When orthorhombic BaAgCuTe2 in Pnma, no. 62 is calculated with HSE06+D3, the volume of the conventional unit cell is 525.0 Å³ and the number of formula units Z is 4. When AgAlSnS4 in I-4 is calculated with PBEsol, the volume of the conventional unit cell is 324.7 Å³ and the number of atoms in the cell is 14. When TaIrGe in F-43m is calculated with PET-MAD-S 1.6 (machine-learned potential), the volume of the conventional unit cell is 215.5 Å³ and the number of formula units Z is 4. We ran r2SCAN on orthorhombic Hf2TiN in C2221, no. 20 and found that its volume of the conventional unit cell (16 atoms) is 259.2 Å³.